When Sc3InN4 in C2/m is calculated with SevenNet-l3i5+D3(BJ) (machine-learned potential), the cell volume V is 185.9 Å³ and the number of atoms in the cell is 16.